Calculated properties

* ScRh6Ge4 [P-6m2]: r²SCAN scandium electric field gradient (V_zz) -1.75 ×10²¹ V/m², EFG asymmetry (Sc) 0.00, magnitude of e²qQ/h at the Sc site 9.34 MHz, maximum scandium nuclear quadrupole resonance (NQR) frequency 2.00 MHz
* NiPS [Pca21]: r²SCAN sulfur electric field gradient (V_zz) 7.87 ×10²¹ V/m², EFG asymmetry (S) 0.16, magnitude of e²qQ/h at the S site 13.2 MHz, maximum sulfur nuclear quadrupole resonance (NQR) frequency 6.63 MHz
* K₂HfI₂Br₄ [I4/mmm, tetragonal]: r2SCAN+rVV10 bromine electric field gradient (V_zz) 11.0 ×10²¹ V/m², EFG asymmetry (Br) 0.34, magnitude of e²qQ/h at the Br site 81.8 MHz, maximum bromine nuclear quadrupole resonance (NQR) frequency 41.7 MHz
* Rb2PuAs2O6 [P-3m1]: r2SCAN+U rubidium electric field gradient (V_zz) 4.05 ×10²¹ V/m², EFG asymmetry (Rb) 0.09, magnitude of e²qQ/h at the Rb site 13.1 MHz, maximum rubidium nuclear quadrupole resonance (NQR) frequency 6.55 MHz, arsenic electric field gradient (V_zz) -23.9 ×10²¹ V/m², EFG asymmetry (As) 0.01
* NaSeF5 [Pnma]: r²SCAN sodium electric field gradient (V_zz) 0.77 ×10²¹ V/m², EFG asymmetry (Na) 0.53, magnitude of e²qQ/h at the Na site 1.94 MHz, maximum sodium nuclear quadrupole resonance (NQR) frequency 1.01 MHz, selenium electric field gradient (V_zz) -21.7 ×10²¹ V/m², EFG asymmetry (Se) 0.01
* Ag3TeS [P-1]: r²SCAN tellurium electric field gradient (V_zz) -19.3 ×10²¹ V/m², EFG asymmetry (Te) 0.61, sulfur electric field gradient (V_zz) 4.83 ×10²¹ V/m², EFG asymmetry (S) 0.74, magnitude of e²qQ/h at the S site 8.10 MHz, maximum sulfur nuclear quadrupole resonance (NQR) frequency 4.40 MHz
* K4V(CN)6 [P21/c]: r²SCAN vanadium electric field gradient (V_zz) 0.24 ×10²¹ V/m², EFG asymmetry (V) 0.30, magnitude of e²qQ/h at the V site 0.305 MHz, maximum vanadium nuclear quadrupole resonance (NQR) frequency 0.065 MHz
* ZnThN2 [R-3m]: r²SCAN zinc electric field gradient (V_zz) -21.3 ×10²¹ V/m², EFG asymmetry (Zn) 0.00, magnitude of e²qQ/h at the Zn site 62.8 MHz, maximum zinc nuclear quadrupole resonance (NQR) frequency 18.8 MHz, thorium electric field gradient (V_zz) 60.0 ×10²¹ V/m², EFG asymmetry (Th) 0.00
* Hf₄MnIr₂ [R3̄m, rhombohedral]: r²SCAN manganese electric field gradient (V_zz) -0.09 ×10²¹ V/m², EFG asymmetry (Mn) 0.00, magnitude of e²qQ/h at the Mn site 0.707 MHz, maximum manganese nuclear quadrupole resonance (NQR) frequency 0.212 MHz
* C8H8CuN4NaO2Se4 [P21/c]: r2SCAN+rVV10 sodium electric field gradient (V_zz) 1.51 ×10²¹ V/m², EFG asymmetry (Na) 0.43, magnitude of e²qQ/h at the Na site 3.79 MHz, maximum sodium nuclear quadrupole resonance (NQR) frequency 1.95 MHz, copper electric field gradient (V_zz) -7.49 ×10²¹ V/m², EFG asymmetry (Cu) 0.29
* Cs₃Rb₂InI₆ [C2/m, monoclinic]: r2SCAN+rVV10 rubidium electric field gradient (V_zz) 1.07 ×10²¹ V/m², EFG asymmetry (Rb) 0.06, magnitude of e²qQ/h at the Rb site 3.44 MHz, maximum rubidium nuclear quadrupole resonance (NQR) frequency 1.72 MHz, indium electric field gradient (V_zz) 0.37 ×10²¹ V/m², EFG asymmetry (In) 0.36
* SrAg₆Ge₂ [P4/mmm, tetragonal]: r²SCAN strontium electric field gradient (V_zz) 0.81 ×10²¹ V/m², EFG asymmetry (Sr) 0.00, magnitude of e²qQ/h at the Sr site 5.98 MHz, maximum strontium nuclear quadrupole resonance (NQR) frequency 0.997 MHz, germanium electric field gradient (V_zz) 7.25 ×10²¹ V/m², EFG asymmetry (Ge) 0.00
* Co(O₂)F₂ [P2/c, monoclinic]: r2SCAN+U+rVV10 cobalt electric field gradient (V_zz) 9.45 ×10²¹ V/m², magnitude of e²qQ/h at the Co site 95.9 MHz, maximum cobalt nuclear quadrupole resonance (NQR) frequency 20.6 MHz, oxygen electric field gradient (V_zz) 14.3 ×10²¹ V/m², EFG asymmetry (O) 0.01
* Y₂MgSn [P4/mmm, tetragonal]: r²SCAN tin electric field gradient (V_zz) -11.3 ×10²¹ V/m², EFG asymmetry (Sn) 0.00
* Sc₃Ru₃Ge₂As [P6̄2m, hexagonal]: r²SCAN scandium electric field gradient (V_zz) -0.74 ×10²¹ V/m², EFG asymmetry (Sc) 0.69, magnitude of e²qQ/h at the Sc site 3.92 MHz, maximum scandium nuclear quadrupole resonance (NQR) frequency 0.797 MHz, ruthenium electric field gradient (V_zz) 8.23 ×10²¹ V/m², EFG asymmetry (Ru) 0.57
* La₃Rh₈In [R3m, rhombohedral]: r²SCAN indium electric field gradient (V_zz) -0.50 ×10²¹ V/m², EFG asymmetry (In) 0.00, magnitude of e²qQ/h at the In site 9.27 MHz, maximum indium nuclear quadrupole resonance (NQR) frequency 1.54 MHz
* Ca2PtAu3Ge4 [P-4m2]: r²SCAN calcium electric field gradient (V_zz) 0.48 ×10²¹ V/m², EFG asymmetry (Ca) 0.71, magnitude of e²qQ/h at the Ca site 0.478 MHz, maximum calcium nuclear quadrupole resonance (NQR) frequency 0.097 MHz
* MnSc₂VO₆ [P1, triclinic]: r2SCAN+U manganese electric field gradient (V_zz) 3.70 ×10²¹ V/m², EFG asymmetry (Mn) 0.22, magnitude of e²qQ/h at the Mn site 29.6 MHz, maximum manganese nuclear quadrupole resonance (NQR) frequency 8.78 MHz, vanadium electric field gradient (V_zz) 6.04 ×10²¹ V/m², EFG asymmetry (V) 0.06
* NH4PdCl3 [P-4m2]: r²SCAN nitrogen electric field gradient (V_zz) 0.053 ×10²¹ V/m², EFG asymmetry (N) 0.00, magnitude of e²qQ/h at the N site 0.026 MHz, maximum nitrogen nuclear quadrupole resonance (NQR) frequency 0.020 MHz, hydrogen electric field gradient (V_zz) 3.05 ×10²¹ V/m², EFG asymmetry (H) 0.00
* Rb3Cd2Br3Cl4 [Immm]: r2SCAN+rVV10 cadmium electric field gradient (V_zz) -2.20 ×10²¹ V/m², EFG asymmetry (Cd) 0.86
* Ti₃Rh₂Pt [Cmmm, orthorhombic]: r²SCAN rhodium electric field gradient (V_zz) 4.10 ×10²¹ V/m², EFG asymmetry (Rh) 0.05
* Hf2VGa2 [P4/mbm]: r²SCAN hafnium electric field gradient (V_zz) -9.61 ×10²¹ V/m², EFG asymmetry (Hf) 0.60, magnitude of e²qQ/h at the Hf site 783 MHz, maximum hafnium nuclear quadrupole resonance (NQR) frequency 162 MHz, vanadium electric field gradient (V_zz) 2.78 ×10²¹ V/m², EFG asymmetry (V) 0.00
* Rb₄OSe [Fddd, orthorhombic]: r2SCAN+rVV10 rubidium electric field gradient (V_zz) -5.35 ×10²¹ V/m², EFG asymmetry (Rb) 0.35, magnitude of e²qQ/h at the Rb site 17.3 MHz, maximum rubidium nuclear quadrupole resonance (NQR) frequency 8.81 MHz, oxygen electric field gradient (V_zz) 3.61 ×10²¹ V/m², EFG asymmetry (O) 0.46
* Ti₈CrSb₂ [Immm, orthorhombic]: r²SCAN chromium electric field gradient (V_zz) 4.97 ×10²¹ V/m², EFG asymmetry (Cr) 0.62, magnitude of e²qQ/h at the Cr site 18.0 MHz, maximum chromium nuclear quadrupole resonance (NQR) frequency 9.58 MHz, antimony electric field gradient (V_zz) 4.52 ×10²¹ V/m², EFG asymmetry (Sb) 0.62
* YPd₈In₂ [C2/m, monoclinic]: r²SCAN yttrium electric field gradient (V_zz) 0.41 ×10²¹ V/m², EFG asymmetry (Y) 0.04, indium electric field gradient (V_zz) -4.92 ×10²¹ V/m², EFG asymmetry (In) 0.47, magnitude of e²qQ/h at the In site 91.8 MHz, maximum indium nuclear quadrupole resonance (NQR) frequency 15.0 MHz
* GdScO₃ [R3̄, rhombohedral]: r²SCAN gadolinium electric field gradient (V_zz) 11.8 ×10²¹ V/m², EFG asymmetry (Gd) 0.00, magnitude of e²qQ/h at the Gd site 362 MHz, maximum gadolinium nuclear quadrupole resonance (NQR) frequency 181 MHz, scandium electric field gradient (V_zz) 1.56 ×10²¹ V/m², EFG asymmetry (Sc) 0.00
* SrAg₂Au₃ [Cmcm, orthorhombic]: r²SCAN strontium electric field gradient (V_zz) 3.40 ×10²¹ V/m², EFG asymmetry (Sr) 0.68, magnitude of e²qQ/h at the Sr site 25.1 MHz, maximum strontium nuclear quadrupole resonance (NQR) frequency 4.02 MHz, silver electric field gradient (V_zz) -4.82 ×10²¹ V/m², EFG asymmetry (Ag) 0.84
* ScMgGe₂ [P4/mmm, tetragonal]: r²SCAN scandium electric field gradient (V_zz) -0.57 ×10²¹ V/m², EFG asymmetry (Sc) 0.00, magnitude of e²qQ/h at the Sc site 3.04 MHz, maximum scandium nuclear quadrupole resonance (NQR) frequency 0.652 MHz, magnesium electric field gradient (V_zz) 0.55 ×10²¹ V/m², EFG asymmetry (Mg) 0.00
* Dy₂Co₂Al [Immm, orthorhombic]: r²SCAN cobalt electric field gradient (V_zz) 1.20 ×10²¹ V/m², EFG asymmetry (Co) 0.58, magnitude of e²qQ/h at the Co site 12.2 MHz, maximum cobalt nuclear quadrupole resonance (NQR) frequency 2.52 MHz, aluminum electric field gradient (V_zz) 2.44 ×10²¹ V/m², EFG asymmetry (Al) 0.78
* Zr₅Ir₂Bi₂ [Cmce, orthorhombic]: r²SCAN bismuth electric field gradient (V_zz) 18.0 ×10²¹ V/m², EFG asymmetry (Bi) 0.69, magnitude of e²qQ/h at the Bi site 183 MHz, maximum bismuth nuclear quadrupole resonance (NQR) frequency 29.4 MHz
* Ca₂FeIr₂ [Immm, orthorhombic]: r²SCAN calcium electric field gradient (V_zz) -3.67 ×10²¹ V/m², EFG asymmetry (Ca) 0.66, magnitude of e²qQ/h at the Ca site 3.62 MHz, maximum calcium nuclear quadrupole resonance (NQR) frequency 0.740 MHz, iron electric field gradient (V_zz) -6.70 ×10²¹ V/m²
* MgCuIn [Pnma, orthorhombic]: r²SCAN magnesium electric field gradient (V_zz) 1.54 ×10²¹ V/m², EFG asymmetry (Mg) 0.87, magnitude of e²qQ/h at the Mg site 7.43 MHz, maximum magnesium nuclear quadrupole resonance (NQR) frequency 2.01 MHz, copper electric field gradient (V_zz) 0.90 ×10²¹ V/m², EFG asymmetry (Cu) 0.54